We ran AM05 on PtNiGeSi (P2₁/m, #11) and found that its volume of the unit cell is 112.5 Å³ and its number of formula units Z is 2.
When Y₃CuH₄ (P4/mmm, #123) is calculated with MS2, the unit cell volume (Z = 1) is 112.2 Å³ and the volume per atom is 14.02 Å³.
When Cu₃InSe₆ (Cmmm, #65) is calculated with r²SCAN, the conventional cell volume is 431.1 Å³ and the number of formula units Z is 2.
We ran GGA-PBEsol on RbSbO₂ (C2/c, #15) and found that its volume of the conventional unit cell (16 atoms) is 332.0 Å³.
We ran rSCAN on WN (P6₃mc, #186) and found that its conventional cell volume is 46.64 Å³ and its number of atoms in the cell is 4.
We ran HSE on Sr3Sc2Ge3O12 (Ia-3d) and found that its unit-cell volume (Z = 8) is 2102 Å³ and its volume per atom is 13.14 Å³.
When Zr₂MoTe₂ (I4/mmm, #139) is calculated with optB86b-vdW, the unit-cell volume is 234.0 Å³ and the number of formula units Z is 2.
We ran PET-OMAD-S (machine-learned potential) on AuCu3-type ScIn3 (Pm-3m) and found that its volume of the conventional unit cell is 87.97 Å³ and its number of atoms in the cell is 4.
When Cu₄Ge (P4/nbm, #125) is calculated with GGA-PBEsol, the volume of the unit cell (Z = 2) is 131.6 Å³ and the volume per atom is 13.16 Å³.
When Na2Te (Fm-3m) is calculated with vdW-DF2, the unit cell volume (Z = 4) is 402.5 Å³ and the volume per atom is 33.54 Å³.
When hcp Fe is calculated with HSE, the unit-cell volume (2 atoms) is 19.17 Å³ and the volume per atom is 9.585 Å³.
We ran r²SCAN on CsNa(ClO₄)₂ (R3̄m, #166) and found that its unit cell volume (hexagonal axes) is 558.4 Å³ and its number of formula units Z is 3.
When ZnB₁₂O₁₄(OH)₁₀ (P2₁/c, #14) is calculated with PBE0, the conventional cell volume (94 atoms) is 851.6 Å³.
We ran GGA-PBEsol on Zn₄SnS₅ (I4/mmm, #139) and found that its unit-cell volume (Z = 2) is 347.6 Å³.
When MoNi₂Si₃ (R3m, #160) is calculated with MACE-MPA-0 (machine-learned potential), the cell volume V (hexagonal axes, 18 atoms) is 249.9 Å³.
We ran PET-OMAD-S (machine-learned potential) on MgHfPt2 (Fm-3m) and found that its unit cell volume (16 atoms) is 268.1 Å³.
We ran r²SCAN on Sr₄ZnO₅ (C2/m, #12) and found that its unit cell volume (Z = 8) is 1284 Å³.
When YAuOSe (P4/nmm, #129) is calculated with GGA-PBEsol, the volume of the unit cell (Z = 2) is 141.3 Å³.
When Na₃Hg₂In₃Te₈ (P4̄, #81) is calculated with MACE-MPA-0 (machine-learned potential), the unit-cell volume is 615.1 Å³ and the number of atoms in the cell is 16.
When Li₂ScMnSe₄ (P2/m, #10) is calculated with GGA-PBEsol, the volume of the conventional unit cell is 151.4 Å³, the number of formula units Z is 1 and the volume per atom is 18.93 Å³.
We ran r2SCAN+U on Li₂Cu₅Si₄O₁₄ (P1̄, #2) and found that its unit cell volume (Z = 1) is 270.2 Å³.
When LiSr₂AgO₄ (P4/mmm, #123) is calculated with HSEsol, the unit-cell volume is 107.0 Å³ and the number of formula units Z is 1.
We ran HSE on Fe2Co2Pd4AsP3 (Fmm2) and found that its volume of the unit cell is 604.2 Å³, its number of atoms in the cell is 48 and its volume per atom is 12.59 Å³.
We ran r²SCAN on Pt2AgCuAl6 (P3m1) and found that its unit cell volume is 159.6 Å³, its number of atoms in the cell is 10 and its volume per atom is 15.96 Å³.
We ran r²SCAN on Pt₄Cu₃ (R3, #146) and found that its volume of the unit cell (hexagonal axes) is 290.6 Å³ and its number of atoms in the cell is 21.
When Ag₄Au₃Sn (Immm, #71) is calculated with r²SCAN, the unit-cell volume is 291.8 Å³ and the number of formula units Z is 2.
We ran MACE-MPA-0 (machine-learned potential) on WGeSi (Cm, #8) and found that its volume of the conventional unit cell is 259.2 Å³ and its number of atoms in the cell is 18.
We ran MACE-MPA-0 (machine-learned potential) on CuZnCr₄O₈ (I4̄m2, #119) (remark: doubtful) and found that its unit cell volume (Z = 2) is 300.9 Å³ and its volume per atom is 10.75 Å³.
We ran r²SCAN on Ag₂Hg₇P₈Br₆ (C2/m, #12) and found that its conventional cell volume (Z = 2) is 1143 Å³.
We ran MACE-MPA-0 (machine-learned potential) on Fe₃Co₂ (P3̄m1, #164) and found that its cell volume V (Z = 1) is 65.60 Å³.
When alpha-PbO₂ (Pbcn, #60) is calculated with MACE-MPA-0 (machine-learned potential), the unit cell volume is 172.8 Å³, the number of formula units Z is 4 and the volume per atom is 14.40 Å³.
We ran r²SCAN on Y₂Mg₂O₅ (P2₁/m, #11) and found that its unit cell volume is 226.3 Å³ and its number of formula units Z is 2.